{"compound": "InBP2", "space_group": "P-4m2", "method": "rSCAN", "unit cell volume (Z = 1) [Å³]": 71.15}
{"compound": "ScRh3As2", "space_group": "C2/m", "method": "r2SCAN meta-GGA", "unit cell volume (Z = 6) [Å³]": 576.4}
{"compound": "NpFeSi", "space_group": "Pnma", "method": "r2SCAN meta-GGA", "unit cell volume [Å³]": 202.7, "number of formula units Z": 4, "volume per atom [Å³]": 16.89}
{"compound": "MgIr2B2", "space_group": "Fddd", "method": "r2SCAN meta-GGA", "unit cell volume (Z = 8) [Å³]": 547.6, "volume per atom [Å³]": 13.69}
{"compound": "ZrPd6Pt2", "space_group": "Immm", "method": "PET-OMat-S (machine-learned potential)", "unit cell volume (18 atoms) [Å³]": 284.6}
{"compound": "Ba2ScNbO6", "space_group": "P4/mmm", "method": "DFT (PBEsol)", "unit cell volume (Z = 1) [Å³]": 137.7}
{"compound": "Ho8CoCu8Pb7", "space_group": "Fmm2", "method": "DFT (PBEsol)", "unit cell volume [Å³]": 1998, "number of atoms in the cell": 96}
{"compound": "Ti3O5(OH)2", "space_group": "C2/m", "method": "DFT-LDA", "unit cell volume [Å³]": 525.6, "number of atoms in the cell": 48}
{"compound": "MgAl2S4", "space_group": "P-42m", "method": "HSE06 hybrid DFT", "unit cell volume [Å³]": 153.2, "number of formula units Z": 1}
{"compound": "SrIr2P2", "space_group": "P3221", "method": "r2SCAN meta-GGA", "unit cell volume (Z = 3) [Å³]": 278.9}
{"compound": "KInBr2", "space_group": "Pmmn", "method": "vdW-DF-cx", "unit cell volume (Z = 2) [Å³]": 284.0}
{"compound": "Sr4Ca3", "space_group": "I4/mmm", "method": "r2SCAN meta-GGA", "unit cell volume [Å³]": 706.2, "number of atoms in the cell": 14}
{"compound": "LiMn2Pd3", "space_group": "P4/mmm", "method": "r2SCAN meta-GGA", "unit cell volume (6 atoms) [Å³]": 85.08, "volume per atom [Å³]": 14.18}
{"compound": "InAlPSb", "space_group": "P3m1", "method": "DFT (PBEsol)", "unit cell volume (4 atoms) [Å³]": 108.9}
{"compound": "Fe3Rh", "space_group": "Immm", "method": "r2SCAN meta-GGA", "unit cell volume [Å³]": 100.9, "number of formula units Z": 2, "volume per atom [Å³]": 12.61}
{"compound": "Au3PSe4", "space_group": "Pmn21", "method": "OFR2", "unit cell volume [Å³]": 377.7, "number of formula units Z": 2, "volume per atom [Å³]": 23.61}
{"compound": "Pd3Ga2Sn4", "space_group": "P-3m1", "method": "r2SCAN meta-GGA", "unit cell volume (9 atoms) [Å³]": 188.5}
{"compound": "NiIrO4", "space_group": "Cmmm", "method": "r2SCAN meta-GGA", "unit cell volume (12 atoms) [Å³]": 121.8, "volume per atom [Å³]": 10.15}
{"compound": "WC", "space_group": "P63mc", "method": "DFT (PBE)", "unit cell volume (Z = 2) [Å³]": 50.43}
{"compound": "Sr3AuPO2", "space_group": "P-3", "method": "r2SCAN meta-GGA", "unit cell volume [Å³]": 871.1, "number of atoms in the cell": 42}
{"compound": "In7AlP8", "space_group": "R3m", "method": "PET-MAD-S 1.6+D3(BJ) (machine-learned potential)", "unit cell volume (hexagonal axes) [Å³]": 1185, "number of atoms in the cell": 48}
{"compound": "RbCNS", "space_group": "Pbcm", "method": "CHGNet 0.3.0 (machine-learned potential)", "unit cell volume [Å³]": 403.1, "number of atoms in the cell": 16}
{"compound": "CoC2O4·4H2O", "space_group": "P-1", "method": "r2SCAN+U+rVV10", "unit cell volume (57 atoms) [Å³]": 502.7, "volume per atom [Å³]": 8.820}
{"compound": "LiAlH4", "space_group": "I-4", "method": "r2SCAN meta-GGA", "unit cell volume [Å³]": 184.1, "number of formula units Z": 2, "volume per atom [Å³]": 15.34}
{"compound": "Nb6TeS", "space_group": "Pm-3", "method": "r2SCAN meta-GGA", "unit cell volume [Å³]": 138.2, "number of atoms in the cell": 8, "volume per atom [Å³]": 17.27}
{"compound": "orthorhombic OsB2", "space_group": "Pmmn", "method": "MS2", "unit cell volume (Z = 2) [Å³]": 54.06, "volume per atom [Å³]": 9.010}
{"compound": "CsKBr2", "space_group": "P4/mmm", "method": "DFT (PBE)", "unit cell volume [Å³]": 153.1, "number of atoms in the cell": 4}
{"compound": "Ti3CrCo2", "space_group": "P4/mmm", "method": "r2SCAN meta-GGA", "unit cell volume [Å³]": 81.78, "number of formula units Z": 1, "volume per atom [Å³]": 13.63}
{"compound": "hexagonal CdS", "method": "PET-OMAD-S (machine-learned potential)", "unit cell volume (Z = 2) [Å³]": 99.01}
{"compound": "Ca3Cu2Si4O14", "space_group": "C2/c", "method": "r2SCAN meta-GGA", "unit cell volume (Z = 4) [Å³]": 1080, "volume per atom [Å³]": 11.74}
{"compound": "BaSn3S4", "space_group": "P21/c", "method": "r2SCAN+rVV10", "unit cell volume [Å³]": 844.8, "number of formula units Z": 4}
{"compound": "SnGe3C2", "space_group": "P3m1", "method": "PET-OMat-S (machine-learned potential)", "unit cell volume [Å³]": 104.2, "number of formula units Z": 1}